DFT results

| compound | space group | case | theory | remark | result | expt. |
|---|---|---|---|---|---|---|
| AuBiNa2 | No. 63 | holes | r²SCAN+SOC | The undoped crystal's own electrons and holes change the coefficient by 10 μV/K or more up to 10¹⁸ per cm³ at 300 K, up to 10¹⁹ at 600 K and up to 10²⁰ at 900 K, and the second set's often at heavier doping and lower temperature too. Those values hang on the gap, and on giving electrons and holes the same relaxation time. r2SCAN usually makes a gap too narrow. HSE06 gives these bands a gap of 0.39 eV | Seebeck coefficient at 300 K and a carrier concentration of 1e+18 cm⁻³ 465 μV/K; Seebeck coefficient at 300 K and a carrier concentration of 1e+19 cm⁻³ 281 μV/K; Seebeck coefficient at 300 K and a carrier concentration of 1e+20 cm⁻³ 117 μV/K; Seebeck coefficient at 300 K and a carrier concentration of 1e+21 cm⁻³ 41 μV/K | - |
| BaHoIO6 | No. 149 | - | r2SCAN meta-GGA | - | formation energy per atom -2.09 eV/atom | - |
| Fe8Nb3Sn | No. 156 | - | r2SCAN meta-GGA | - | DOS at E_F with SOC 0.84 per eV per atom | - |
| a-Si–B–Al–O–N (24.6 at.% Si, 13.1 at.% B, 3.3 at.% Al, 29.5 at.% O and 29.5 at.% N) | - | - | r²SCAN with HSE06's shift | a learned potential made the glass | calculated Tauc band gap 5.099 eV; optical constant n at 633 nm 1.736 | - |
| AgAlTe4Zn2 | No. 121 | - | r²SCAN and r²SCAN+rVV10 | - | maximum polar LO phonon wavenumber 330 cm⁻¹ | - |
| CrF4In | No. 15 | - | r²SCAN+U | - | electron effective mass along [001] 1.2 m0; electron effective mass along the b axis 1.3 m0 | - |
| O6S2Sn | No. 14 | N_O, lattice site 4e (0.37, 0.65, 0.58), growth environment where the defect forms most readily | r²SCAN with HSE06 band edges | - | defect formation energy with E_F halfway between the VBM and CBM 2.90 eV | - |
| AlRh4Zn2Zr | No. 123 | - | r2SCAN meta-GGA | - | Re(ε) at 633 nm 8.9; imaginary relative permittivity (2nk) at 633 nm 19 | - |
| Ir/ZnTe(001) interface | - | - | r2SCAN meta-GGA | - | areal energy density of the interface 1.23 J/m² | - |
| NiPPd5 | No. 123 | - | r2SCAN meta-GGA | - | magnetic moment per atom 0.00 Bohr magnetons per atom | - |
| B4Co4HfZr | No. 123 | - | r2SCAN meta-GGA | - | resistivity–mean free path product along the worst axis 12.9 ×10⁻¹⁶ Ω m² | - |
| Bi4S9Sb2 | No. 15 | - | r²SCAN and r²SCAN+rVV10 | - | ε(0) 33.6 | - |
| FeCoNbSi metallic glass (atomic ratio Fe:Co:Nb:Si = 44:37:12:7) | - | - | r2SCAN meta-GGA | a learned potential made the glass; some cells are partly ordered | mass per unit volume 8.03 g/cm3 | - |
| CsCl-type OSr | - | - | r2SCAN meta-GGA | - | strongest IR peak position 127 cm⁻¹; intensity of the strongest infrared line 1425 km/mol; total integrated IR intensity 1425 km/mol; maximum polar LO phonon wavenumber 461 cm⁻¹ | OSr (Fm-3m): zone-centre LO phonon 487 cm⁻¹ (approximate, from high-frequency cut-off, second-order Raman) |
| ordered Hf0.5Ti0.5Ni3 | No. 65 | - | DFT (PBEsol) | - | lowest optical phonon frequency at Γ (imaginary shown as negative) 102.3 cm⁻¹ | - |
| La3Rh2Sn4 | No. 12 | - | r2SCAN meta-GGA | - | L* 74; CIE 1976 a* coordinate -1; CIE b* 2; CIELAB chroma C* 3 | - |